{"formula": "cubic La₃Au₃Bi₄", "sg": "I4̄3d, #220", "case": "p-type carriers", "xc": "HSE06+SOC", "Seebeck coefficient at 900 K (doping 1e+18 per cm³) [μV/K]": -217, "Seebeck coefficient at 900 K (doping 1e+19 per cm³) [μV/K]": -111, "Seebeck coefficient at 900 K (doping 1e+20 per cm³) [μV/K]": 277, "Seebeck coefficient at 900 K (doping 1e+21 per cm³) [μV/K]": 129}
{"formula": "2H-WTe₂", "sg": "P6₃/mmc, #194", "case": "Al_W defect, site fraction 1/8", "xc": "HSE06", "remark": "doubtful: it includes the strain energy of another functional's geometry", "substitution energy [eV]": 2.0}
{"formula": "monoclinic Cd₂Sn₂SbP₃", "sg": "C2, #5", "case": "self-trapped electron polaron", "xc": "r2SCAN+rVV10", "remark": "no self-trapped carrier was found", "trapping energy [eV]": 0.00}
{"formula": "perovskite-type CdGeO₃", "case": "temp. 300 K", "xc": "r2SCAN", "cubic forces at classical thermal displacements percent of harmonic": 14, "four phonon percent of heat carrying phonons scattering": 7, "tunnelling percent of conductivity": 9}